When the point defect Si_Ge in GeSb4Se4 (P-3m1) (1 in every 4 substituted) is calculated with rVV10, the calculated ε(lowest unoccupied) − ε(highest occupied) is 0.000 eV.

When Rh substituting for Mg in zinc-blende MgSe (F-43m) (1 in 27) is calculated with LC-ωPBE, the calculated ε(lowest unoccupied) − ε(highest occupied) is 7.363 eV, the total magnetic moment per cell is 3 μB and the largest local spin magnetic moment μ_spin is 2.019 μB.